DFT results

Formula	Space group	Theory	Remark	Result
LiCeIr	Pnma	DFT-r2SCAN	-	net moment 0.44 μB/formula unit
TlNp2O6	P4bm	DFT-r2SCAN	the magnetic order is undecided	magnetic moment per formula unit 0.00 μB
NpCuAsO	P4/nmm	PBEsol+SOC	another spin order may be lower	total magnetic moment per formula unit 2.73 μB
tetragonal LaBiOS2	-	vdW-DF-cx	-	net moment 0.00 μB/formula unit
Sr2Y2Sc6In4O3	I4/mmm	DFT-r2SCAN	-	magnetic moment per formula unit 0.00 μB
Pb(AsF6)F2	C2/m	r2SCAN+rVV10	-	total magnetic moment per formula unit 0.00 μB
LiNi3O3F	P4/mmm	r2SCAN+U	-	magnetic moment per formula unit 0.00 μB
CaIr4CdB4	F222	DFT-r2SCAN	-	net magnetic moment 0.00 μB per formula unit
Ac4AsP3	Pm-3m	r2SCAN+rVV10	-	net magnetisation per formula unit 0.00 Bohr magnetons
monoclinic europium(III) phosphate	-	vdW-DF2	-	total spin moment 6.0 μB/formula unit
HfZrAu2Ga2	P-6m2	r2SCAN+rVV10	-	total magnetic moment 0.00 μB/formula unit
PdAu	I4_1/amd	DFT-r2SCAN	-	magnetic moment 0.00 μB per formula unit
Sc3FeC4	Immm	HISS	-	total magnetic moment per formula unit 2.12 μB
Mn2FeAg3	P4/nmm	DFT-r2SCAN	-	total spin moment 0.00 μB per formula unit
K2CN2	C2/m	optB86b-vdW	-	net moment 0.00 μB/formula unit
VNi2Si2	I4/mmm	r2SCAN+SOC	another spin order may be lower	total spin moment 1.11 μB/formula unit
Mn3Fe7Ni2Pd2	P4mm	DFT-PBEsol	doubtful: the cells may be in different spin or electronic states, so their differences needn't come from the stated change; another spin order may be lower	net moment per formula unit 12.12 μB
vanadium disulfide (VS2)	R-3m	r2SCAN+rVV10	-	total magnetic moment 0.95 μB/formula unit
Co2AgNi2Al5	Amm2	MS1	another spin order may be lower	magnetic moment per formula unit 1.60 μB
CuZnBeInSe4	I-4	r2SCAN+rVV10	-	magnetic moment 0.00 μB/formula unit
CrF4	P21/c	DFT-r2SCAN	other calculations of this phase find no net moment	net moment 2.0 μB/formula unit
IrRhCo2	R-3m	RPBE	another spin order may be lower	total magnetic moment 3.87 μB per formula unit
Zn3In2F8	R-3m	DFT-r2SCAN	-	net moment per formula unit 0.00 μB
KLiAu	P4/nmm	DFT-r2SCAN	-	total magnetic moment per formula unit 0.00 μB
La2MnZrO6	P2_1/c	r2SCAN+U	-	total magnetic moment 0.00 μB per formula unit
Y2ScZrO5N	R3m	DFT-r2SCAN	-	magnetic moment 0.00 μB/formula unit
TbGaF6	Imma	DFT-PBE	4f moments left out	magnetic moment 0.00 μB/formula unit
BaSi2O2N2	Pbcn	DFT-r2SCAN	-	net magnetic moment 0.00 μB per formula unit
Ag6VF12	R-3	DFT-r2SCAN	-	total magnetic moment per formula unit 0.00 μB
Cs2HgSiF6	Fm-3m	DFT-r2SCAN	-	magnetic moment 0.00 μB/formula unit
full-Heusler MoCo2Si	-	DFT-PBEsol	doubtful; another spin order may be lower	magnetic moment 2.59 μB/formula unit
Na4AgPd3O8	C2/m	DFT-r2SCAN	-	total magnetic moment 0.00 μB per formula unit